Within r²SCAN, MgO6Pb2U (P21/c) (remark: with spin-orbit coupling) is found to have an energy above competing phases of 41 meV/atom.
Fe3GaO9Rh2 (P63/mcm) was studied in r2SCAN+U, where its energy above competing phases equals 65 meV/atom.
Within r²SCAN, NaTa9Bi2 (P4/mmm) (remark: with spin-orbit coupling) is found to have an energy above competing phases of 51 meV/atom.
TiCrGe (P-62m) was studied in r²SCAN, where its energy above competing phases equals 8 meV/atom and its states at Fermi level equals 0.42 per eV per atom.
Within r²SCAN, La4Ni3O12 (C2/m) is found to have an energy above competing phases of 6 meV/atom.
Rb4Zr5O12 (R-3) was studied in r2SCAN+rVV10, where its energy above competing phases equals 54 meV/atom.
Within HSEsol, BeMg20SSe20 (P1) is found to have an energy above competing phases of 44 meV/atom.
MnNbP2O6 (P-1) was studied in r2SCAN+U+rVV10, where its energy above competing phases equals 91 meV/atom and its states at Fermi level equals 0.06 per eV per atom.
Ac3AsBa2S4 (I4/mmm) was studied in r²SCAN, where its energy above competing phases equals 12 meV/atom and its states at Fermi level equals 0.32 per eV per atom.
Li3Se4 (P-1) was studied in r2SCAN+rVV10, where its energy above competing phases equals 79 meV/atom.
Within r2SCAN+U, ZnV7O17 (C2/m) is found to have an energy above competing phases of 19 meV/atom.
Within r²SCAN, FeN2W (P63mc) is found to have an energy above competing phases of 36 meV/atom and a states at Fermi level of 0.13 per eV per atom.
Within r²SCAN, Ca9CdO10 (C2/m) is found to have an energy above competing phases of 1 meV/atom.
AsKNa3Nb2O12Sb (C2/m) was studied in r²SCAN, where its energy above competing phases equals 98 meV/atom.